According to DFT-r2SCAN, orthorhombic Nb8B4Sn2SeS (Imm2, orthorhombic) has a unit cell volume of 498.8 Å³, a number of atoms in the cell of 32 and a volume per atom of 15.59 Å³. According to MACE-MPA-0 (machine-learned potential), tetragonal BaPbHfNbO6 (I-4m2, tetragonal) has a unit cell volume (Z = 2) of 289.8 Å³.